Simulation summary

tetragonal Ni₂Rh₄Sn₂B (I4/mmm, #139) was studied in r2SCAN, where its field gradient Vzz (Ni) equals 0.42 ×10²¹ V/m², its field gradient's asymmetry (Ni) equals 0.00, its quadrupole coupling size (Ni) equals 1.66 MHz, its highest NQR line (Ni) equals 0.828 MHz, its field gradient Vzz (Rh) equals -5.44 ×10²¹ V/m² and its field gradient's asymmetry (Rh) equals 0.29.
YbCrPoO6 (P-31c) was studied in r2SCAN, where its field gradient Vzz (Cr) equals -0.43 ×10²¹ V/m², its field gradient's asymmetry (Cr) equals 0.98, its quadrupole coupling size (Cr) equals 1.56 MHz, its highest NQR line (Cr) equals 0.895 MHz, its field gradient Vzz (Po) equals 10.9 ×10²¹ V/m² and its field gradient's asymmetry (Po) equals 0.41.